Calculated properties

Ba2PtS3 (Immm) by r2SCAN+rVV10 => free-carrier plasma energy without interband screening 2.73 eV, minimum unscreened ħω_p over polarizations 0.32 eV, lowest bulk plasmon energy 11.22 eV, percentage of solar radiation absorbed by an opaque slab 71 %, T_lum (film thickness 10 nm) 78 %, width of the energy range where the principal components of Re ε differ in sign 0.93 eV
Sc8SiSe4S3 (R-3m) by r2SCAN meta-GGA => free-carrier plasma energy without interband screening 3.65 eV, minimum unscreened ħω_p over polarizations 2.88 eV, lowest bulk plasmon energy 18.68 eV, percentage of solar radiation absorbed by an opaque slab 51 %, T_lum (film thickness 10 nm) 53 %, width of the energy range where the principal components of Re ε differ in sign 0.25 eV
CuZn11Zr (C2/m, no. 12) by r2SCAN meta-GGA => free-carrier plasma energy without interband screening 5.15 eV, minimum unscreened ħω_p over polarizations 4.34 eV, lowest bulk plasmon energy 13.20 eV, Q_LSP (−ε′/ε″) at 633 nm 0.00, percentage of solar radiation absorbed by an opaque slab 37 %, T_lum (film thickness 10 nm) 20 %
SrIr2 (P63/mmc) by r2SCAN meta-GGA => free-carrier plasma energy without interband screening 4.07 eV, minimum unscreened ħω_p over polarizations 4.00 eV, lowest bulk plasmon energy 12.77 eV, Q_LSP (−ε′/ε″) at 633 nm 0.20, percentage of solar radiation absorbed by an opaque slab 37 %, T_lum (film thickness 10 nm) 19 %
B4ReTb (Pbam, no. 55) by r2SCAN meta-GGA => free-carrier plasma energy without interband screening 2.54 eV, minimum unscreened ħω_p over polarizations 2.02 eV, lowest bulk plasmon energy 21.31 eV, percentage of solar radiation absorbed by an opaque slab 53 %, T_lum (film thickness 10 nm) 28 %, width of the energy range where the principal components of Re ε differ in sign 0.00 eV
Al6CrTi (P4/mmm, no. 123) by r2SCAN meta-GGA => free-carrier plasma energy without interband screening 4.30 eV, minimum unscreened ħω_p over polarizations 4.12 eV, lowest bulk plasmon energy 16.77 eV, percentage of solar radiation absorbed by an opaque slab 41 %, T_lum (film thickness 10 nm) 16 %, width of the energy range where the principal components of Re ε differ in sign 0.00 eV
diyttrium carbide (Cmcm, no. 63) by r2SCAN meta-GGA => free-carrier plasma energy without interband screening 1.84 eV, minimum unscreened ħω_p over polarizations 1.39 eV, lowest bulk plasmon energy 11.65 eV, percentage of solar radiation absorbed by an opaque slab 61 %, T_lum (film thickness 10 nm) 44 %, width of the energy range where the principal components of Re ε differ in sign 0.00 eV
PtSrZn2 (Pnma, no. 62) by r2SCAN meta-GGA => free-carrier plasma energy without interband screening 3.11 eV, minimum unscreened ħω_p over polarizations 2.69 eV, lowest bulk plasmon energy 11.28 eV, Q_LSP (−ε′/ε″) at 633 nm 0.20, percentage of solar radiation absorbed by an opaque slab 44 %, T_lum (film thickness 10 nm) 31 %
Sc6CBi2 (Fm-3m) by r2SCAN meta-GGA => free-carrier plasma energy without interband screening 2.54 eV, lowest bulk plasmon energy 14.53 eV, percentage of solar radiation absorbed by an opaque slab 54 %, T_lum (film thickness 10 nm) 41 %, interband ε_2 averaged over 800–2500 nm 28
B1 scandium arsenide by r2SCAN meta-GGA => free-carrier plasma energy without interband screening 2.60 eV, lowest bulk plasmon energy 0.63 eV, spectral width of the transmission window above the plasmon 0.00 eV, percentage of solar radiation absorbed by an opaque slab 58 %, T_lum (film thickness 10 nm) 31 %, interband ε_2 averaged over 800–2500 nm 7.8
Al3CaLa5 (P6_3/mcm, no. 193) by r2SCAN meta-GGA => free-carrier plasma energy without interband screening 2.27 eV, minimum unscreened ħω_p over polarizations 1.92 eV, lowest bulk plasmon energy 11.93 eV, Q_LSP (−ε′/ε″) at 633 nm 0.26, percentage of solar radiation absorbed by an opaque slab 39 %, T_lum (film thickness 10 nm) 22 %
La3Ni7Zn2 (R-3m, no. 166) by r2SCAN meta-GGA => free-carrier plasma energy without interband screening 3.14 eV, minimum unscreened ħω_p over polarizations 2.44 eV, lowest bulk plasmon energy 11.92 eV, Q_LSP (−ε′/ε″) at 633 nm 0.20, percentage of solar radiation absorbed by an opaque slab 39 %, T_lum (film thickness 10 nm) 23 %
AlIn3Sc4 (P4/mmm, no. 123) by r2SCAN meta-GGA => free-carrier plasma energy without interband screening 3.62 eV, minimum unscreened ħω_p over polarizations 3.22 eV, lowest bulk plasmon energy 13.15 eV, percentage of solar radiation absorbed by an opaque slab 47 %, T_lum (film thickness 10 nm) 27 %, width of the energy range where the principal components of Re ε differ in sign 0.00 eV
AlGa2Ir2NiZr3 (Amm2, no. 38) by r2SCAN meta-GGA => free-carrier plasma energy without interband screening 3.56 eV, minimum unscreened ħω_p over polarizations 1.58 eV, lowest bulk plasmon energy 16.89 eV, percentage of solar radiation absorbed by an opaque slab 44 %, T_lum (film thickness 10 nm) 18 %, width of the energy range where the principal components of Re ε differ in sign 0.08 eV
SrCuZn6 (P4/mmm) by r2SCAN meta-GGA => free-carrier plasma energy without interband screening 6.50 eV, minimum unscreened ħω_p over polarizations 5.71 eV, lowest bulk plasmon energy 11.06 eV, Q_LSP (−ε′/ε″) at 633 nm 1.9, percentage of solar radiation absorbed by an opaque slab 20 %, T_lum (film thickness 10 nm) 28 %
Nb6RuTa (I4/mmm, no. 139) by r2SCAN meta-GGA => free-carrier plasma energy without interband screening 6.19 eV, minimum unscreened ħω_p over polarizations 5.02 eV, lowest bulk plasmon energy 11.60 eV, Q_LSP (−ε′/ε″) at 633 nm 0.23, percentage of solar radiation absorbed by an opaque slab 31 %, T_lum (film thickness 10 nm) 15 %
Ir4MgSc3 (R-3m, no. 166) by r2SCAN meta-GGA => free-carrier plasma energy without interband screening 6.03 eV, lowest bulk plasmon energy 12.72 eV, Q_LSP (−ε′/ε″) at 633 nm 0.57, percentage of solar radiation absorbed by an opaque slab 38 %, T_lum (film thickness 10 nm) 36 %, width of the energy range where the principal components of Re ε differ in sign 0.00 eV
Ge3InLa2Ni4 (P-4m2, no. 115) by r2SCAN meta-GGA => free-carrier plasma energy without interband screening 4.08 eV, minimum unscreened ħω_p over polarizations 3.28 eV, lowest bulk plasmon energy 14.28 eV, Q_LSP (−ε′/ε″) at 633 nm 0.09, percentage of solar radiation absorbed by an opaque slab 43 %, T_lum (film thickness 10 nm) 35 %
FeNi2Rh5 (I4/mmm, no. 139) by r2SCAN meta-GGA => free-carrier plasma energy without interband screening 5.20 eV, minimum unscreened ħω_p over polarizations 4.81 eV, lowest bulk plasmon energy 8.75 eV, Q_LSP (−ε′/ε″) at 633 nm 0.68, percentage of solar radiation absorbed by an opaque slab 24 %, T_lum (film thickness 10 nm) 12 %
AsSe2Sn3 (C2/c, no. 15) by r2SCAN+rVV10 => free-carrier plasma energy without interband screening 4.51 eV, minimum unscreened ħω_p over polarizations 4.37 eV, lowest bulk plasmon energy 15.80 eV, percentage of solar radiation absorbed by an opaque slab 39 %, T_lum (film thickness 10 nm) 8 %, width of the energy range where the principal components of Re ε differ in sign 0.00 eV
Cr4Mn5V (P4/mmm, no. 123) by r2SCAN meta-GGA => free-carrier plasma energy without interband screening 4.76 eV, minimum unscreened ħω_p over polarizations 4.37 eV, lowest bulk plasmon energy 15.20 eV, percentage of solar radiation absorbed by an opaque slab 51 %, T_lum (film thickness 10 nm) 33 %, width of the energy range where the principal components of Re ε differ in sign 0.00 eV
Co2PdGa3 (P4/mmm) by r2SCAN meta-GGA => free-carrier plasma energy without interband screening 5.90 eV, minimum unscreened ħω_p over polarizations 4.91 eV, lowest bulk plasmon energy 18.38 eV, percentage of solar radiation absorbed by an opaque slab 44 %, T_lum (film thickness 10 nm) 37 %, width of the energy range where the principal components of Re ε differ in sign 0.00 eV
Ga4Ir3PtSr2 (P-4m2, no. 115) by r2SCAN meta-GGA => free-carrier plasma energy without interband screening 3.85 eV, minimum unscreened ħω_p over polarizations 3.06 eV, lowest bulk plasmon energy 13.48 eV, Q_LSP (−ε′/ε″) at 633 nm 0.19, percentage of solar radiation absorbed by an opaque slab 39 %, T_lum (film thickness 10 nm) 24 %
ScRh2Ge2 (I4/mmm) by r2SCAN meta-GGA => free-carrier plasma energy without interband screening 4.12 eV, minimum unscreened ħω_p over polarizations 3.45 eV, lowest bulk plasmon energy 16.77 eV, percentage of solar radiation absorbed by an opaque slab 44 %, T_lum (film thickness 10 nm) 27 %, width of the energy range where the principal components of Re ε differ in sign 0.00 eV